Simulation summary

Q: What does r2SCAN+rVV10 give for MgS (magnesium sulfide) [Pm-3n, no. 223]?
A: The electron DOS effective mass is 0.36 m_e, the N_c at 300 K is 5.5e+18 cm^-3, the CB1–CB2 separation is 1.31 eV, the hole mass is 0.79 m_e, the m_h* (DOS) is 10 m_e and the effective density of states for holes at T = 300 K is 8.5e+20 cm^-3.

Q: What does r2SCAN+U+rVV10 give for europium iron bromide (EuFe2Br8) [C2/m, no. 12]?
A: The electron DOS effective mass is 5.3 m_e, the N_c at 300 K is 3.1e+20 cm^-3, the energy offset of the next same-spin conduction band is 0.21 eV, the hole mass is 23 m_e, the m_h* (DOS) is 11 m_e and the effective density of states for holes at T = 300 K is 9.7e+20 cm^-3.

Task: estimate the DFT (r2SCAN) result for barium gallium tantalum oxide (Ba2GaTaO6) [R-3m, no. 166].
Answer: electron DOS effective mass 1.8 m_e, N_c at 300 K 5.9e+19 cm^-3, CB1–CB2 separation 0.24 eV, hole mass 3.8 m_e, m_h* (DOS) 3.3 m_e and effective density of states for holes at T = 300 K 1.5e+20 cm^-3

Q: What does r2SCAN+rVV10 give for Li3(SO3)(OH) [P21/m, no. 11]?
A: The electron DOS effective mass is 2.3 m_e, the N_c at 300 K is 8.9e+19 cm^-3, the CB1–CB2 separation is 0.27 eV, the hole mass is 3.6 m_e, the m_h* (DOS) is 5.2 m_e and the effective density of states for holes at T = 300 K is 2.9e+20 cm^-3.

Q: What does r2SCAN+rVV10 give for C12H8BrClN2O4 [P-1, no. 2]?
A: The electron DOS effective mass is 4.5 m_e, the N_c at 300 K is 2.4e+20 cm^-3, the CB1–CB2 separation is 0.10 eV, the hole mass is 6.9 m_e, the m_h* (DOS) is 6.8 m_e and the effective density of states for holes at T = 300 K is 4.5e+20 cm^-3.

Q: What does DFT (r2SCAN) give for ErMoO4Cl [C2/m, no. 12]?
A: The electron DOS effective mass is 1.5 m_e, the N_c at 300 K is 4.8e+19 cm^-3, the CB1–CB2 separation is 0.34 eV, the hole mass is 1.7 m_e, the m_h* (DOS) is 9.4 m_e and the effective density of states for holes at T = 300 K is 7.2e+20 cm^-3.

Q: What does r2SCAN+U give for CoCr(PO4)2 [P21/m]?
A: The electron DOS effective mass is 7.2 m_e, the N_c at 300 K is 4.8e+20 cm^-3, the energy offset of the next same-spin conduction band is 0.00 eV, the energy separation to the opposite-spin conduction band minimum is 3.33 eV, the hole mass is 3.3 m_e and the m_h* (DOS) is 3.2 m_e.

Task: estimate the r2SCAN+U result for nickel manganese chromium oxide (NiMnCr2O6) [R3, no. 146].
Answer: electron DOS effective mass 10 m_e, N_c at 300 K 8.4e+20 cm^-3, energy offset of the next same-spin conduction band 0.03 eV, energy separation to the opposite-spin conduction band minimum 0.83 eV, hole mass 8.7 m_e and m_h* (DOS) 16 m_e

Task: estimate the r2SCAN+U result for CaNi(CO3)2 [R-3].
Answer: electron DOS effective mass 7.5 m_e, N_c at 300 K 5.2e+20 cm^-3, energy offset of the next same-spin conduction band 0.20 eV, energy separation to the opposite-spin conduction band minimum 1.29 eV, hole mass 2.5 m_e and m_h* (DOS) 3.7 m_e

Task: estimate the DFT (r2SCAN) result for CuMoO4 [P-1].
Answer: electron DOS effective mass 13 m_e, N_c at 300 K 1.2e+21 cm^-3, energy offset of the next same-spin conduction band 0.00 eV, hole mass 4.6 m_e, m_h* (DOS) 7.0 m_e and effective density of states for holes at T = 300 K 4.7e+20 cm^-3

Task: estimate the DFT (r2SCAN) result for magnesium thorium selenide (MgThSe3) [Cmcm, no. 63].
Answer: electron DOS effective mass 1.4 m_e, N_c at 300 K 4.3e+19 cm^-3, CB1–CB2 separation 0.33 eV, hole mass 0.41 m_e, m_h* (DOS) 0.52 m_e and effective density of states for holes at T = 300 K 9.3e+18 cm^-3

Q: What does DFT (r2SCAN) give for CaAlPO [Pmc21, no. 26]?
A: The electron DOS effective mass is 0.47 m_e, the N_c at 300 K is 8.1e+18 cm^-3, the CB1–CB2 separation is 0.28 eV, the hole mass is 1.2 m_e, the m_h* (DOS) is 2.0 m_e and the effective density of states for holes at T = 300 K is 7e+19 cm^-3.

Q: What does DFT (r2SCAN) give for strontium erbium neptunium nitride (Sr2ErNpN4) [P2/m, no. 10]?
A: The electron DOS effective mass is 0.56 m_e, the N_c at 300 K is 1.1e+19 cm^-3, the energy offset of the next same-spin conduction band is 0.30 eV, the hole mass is 2.0 m_e, the m_h* (DOS) is 3.7 m_e and the effective density of states for holes at T = 300 K is 1.8e+20 cm^-3.

Q: What does DFT (r2SCAN) give for Ba(BrO3)2·H2O [C2/c, no. 15]?
A: The electron DOS effective mass is 3.2 m_e, the N_c at 300 K is 1.4e+20 cm^-3, the CB1–CB2 separation is 0.23 eV, the hole mass is 5.3 m_e, the m_h* (DOS) is 11 m_e and the effective density of states for holes at T = 300 K is 9.3e+20 cm^-3.

Q: What does r2SCAN+U give for SrBiCoRuO6 [Pc, no. 7]?
A: The electron DOS effective mass is 2.6 m_e, the N_c at 300 K is 1.1e+20 cm^-3, the energy offset of the next same-spin conduction band is 0.13 eV, the hole mass is 3.8 m_e, the m_h* (DOS) is 3.8 m_e and the effective density of states for holes at T = 300 K is 1.9e+20 cm^-3.

Q: What does DFT (r2SCAN) give for yttrium gold selenide (YAuSe2) [Ima2, no. 46]?
A: The electron DOS effective mass is 0.91 m_e, the N_c at 300 K is 2.2e+19 cm^-3, the CB1–CB2 separation is 0.15 eV, the hole mass is 0.42 m_e, the m_h* (DOS) is 1.0 m_e and the effective density of states for holes at T = 300 K is 2.6e+19 cm^-3.